First-principles data

Calculations on MoWAl2Co4 [Amm2] with MACE-MPA-0 (machine-learned potential) yield a conventional cell volume of 200.1 Å³ and a number of atoms in the cell of 16.